Tl2Cu3Pd2PtO8 [C2/c]; r2SCAN+rVV10 (remark: the magnetic order is undecided); maximum local magnetic moment: 0.55 μ_B; FM stabilisation energy against the most favourable competing order: -26 meV per magnetic atom
CsKFe2O4 [P2_1]; DFT (r2SCAN); maximum local magnetic moment: 3.49 μ_B; saturation magnetization: 0.00 T; FM stabilisation energy against the most favourable competing order: -475 meV per magnetic atom
YFe2B2 [I4/mmm]; DFT (r2SCAN) (remark: the magnetic order is undecided); maximum local magnetic moment: 1.71 μ_B; saturation magnetization: 0.58 T; absolute spin polarisation at the Fermi level: 5 %; FM stabilisation energy against the most favourable competing order: 0.0 meV per magnetic atom
Cu2ZrF10 [P-6m2]; DFT (r2SCAN); maximum local magnetic moment: 1.16 μ_B; saturation magnetization: 0.00 T; FM stabilisation energy against the most favourable competing order: -150 meV per magnetic atom
Mn3TiO6 [R3]; DFT (PBE); maximum local magnetic moment: 3.79 μ_B; saturation magnetization: 0.00 T; FM stabilisation energy against the most favourable competing order: -122 meV per magnetic atom
La2O2Cl [P-3m1]; r2SCAN+rVV10; maximum local magnetic moment: 0.11 μ_B; saturation magnetization: 0.11 T; absolute spin polarisation at the Fermi level: 20 %
Cu2ZnO4 [Fd-3m]; r2SCAN+rVV10; maximum local magnetic moment: 1.04 μ_B; saturation magnetization: 0.67 T
K2CoBr4 [P21/m]; r2SCAN+U; maximum local magnetic moment: 2.60 μ_B; saturation magnetization: 0.00 T; FM stabilisation energy against the most favourable competing order: -1 meV per magnetic atom
KMoBr4 [Cmcm]; r2SCAN+rVV10; maximum local magnetic moment: 2.11 μ_B; saturation magnetization: 0.00 T; FM stabilisation energy against the most favourable competing order: -43 meV per magnetic atom
FeAl2O4 [I4_1/amd]; DFT (r2SCAN); maximum local magnetic moment: 3.25 μ_B; saturation magnetization: 0.00 T; FM stabilisation energy against the most favourable competing order: -24 meV per magnetic atom
CoFe3O6 [R32]; DFT (r2SCAN); maximum local magnetic moment: 3.77 μ_B
MnS [R-3m]; r2SCAN+rVV10; maximum local magnetic moment: 4.01 μ_B; saturation magnetization: 0.00 T; FM stabilisation energy against the most favourable competing order: -281.6 meV per magnetic atom [lab value: MnS (α, Fm-3m): ordered moment 5 μB (for Mn, 4.2 K)]
RbMnBrCl3 [R3]; DFT (r2SCAN); maximum local magnetic moment: 3.64 μ_B; saturation magnetization: 0.26 T; FM stabilisation energy against the most favourable competing order: 21 meV per magnetic atom
FeCo3Ga [R3m]; DFT (r2SCAN); maximum local magnetic moment: 2.94 μ_B; saturation magnetization: 1.60 T; absolute spin polarisation at the Fermi level: 49 %; FM stabilisation energy against the most favourable competing order: 136 meV per magnetic atom
CsCl-type EuTe; DFT (r2SCAN); maximum local magnetic moment: 6.96 μ_B; saturation magnetization: 1.27 T; absolute spin polarisation at the Fermi level: 100 %; FM stabilisation energy against the most favourable competing order: 14 meV per magnetic atom [lab value: EuTe (NaCl type, Fm-3m): ordered moment 6.94 μB (for Eu, extrapolated to 0 K)]
CoS [Fm-3m]; DFT (r2SCAN); maximum local magnetic moment: 0.99 μ_B; saturation magnetization: 0.00 T; absolute spin polarisation at the Fermi level: 0.0 %; FM stabilisation energy against the most favourable competing order: -20 meV per magnetic atom